With DFT (r2SCAN), we obtain for Mg2Cd2S3Se (space group R3m) a unit-cell volume (hexagonal axes) of 596.8 Å³ and a number of formula units Z of 3.
With PBEsol+D3, we obtain for KTlCdSnS4 (space group I222) a unit-cell volume (Z = 2) of 384.3 Å³.
Calculations on HgTlAlSeTe3 (space group P1, triclinic) with PET-OMAD-S (machine-learned potential) yield a unit-cell volume (7 atoms) of 220.5 Å³.
With DFT (r2SCAN), we obtain for CsPtO3 (space group P63/mmc) a unit-cell volume (Z = 2) of 188.9 Å³.
Calculations on LuScIn2N4 (space group Cmmm, orthorhombic) with hybrid DFT (HSE06) yield a unit-cell volume of 199.7 Å³, a number of atoms in the cell of 16 and a volume per atom of 12.48 Å³.
With DFT (r2SCAN), we obtain for LaIr2In5 (space group Immm, orthorhombic) a unit-cell volume of 361.9 Å³, a number of formula units Z of 2 and a volume per atom of 22.62 Å³.
With DFT (PBE), we obtain for Sc3Ni3As2S (space group P-62m, hexagonal) a unit-cell volume (Z = 1) of 135.2 Å³.
With r2SCAN+SOC, we obtain for TaW2Ag (space group Fm-3m) a unit-cell volume of 265.2 Å³ and a number of atoms in the cell of 16.